Simulation summary

| Compound | Symmetry | Functional | Cell volume per atom [A^3/atom] |
|---|---|---|---|
| AgPt2Sr4 | R-3m | r²SCAN | 29.2 |